Calculated properties

According to Boltzmann equation in r²SCAN, Ca2Hf3O8 (C2/m) has a wave-like tunneling fraction of the lattice thermal conductivity at 300 K calculated with r2SCAN of 4.09 %, a κL anisotropy (max/min) at 300 K from the r²SCAN phonon BTE of 1.73, a 300 K lattice thermal conductivity (LTC) in the lowest-κ direction from r2SCAN Boltzmann transport calculations of 5.20 W/m-K, a mean fractional phonon linewidth ⟨Γ/ω⟩ at T = 300 K from r²SCAN of 1.8 % and an average lattice thermal conductivity at 300 K from the Boltzmann transport equation with r2SCAN of 7.14 W/m-K.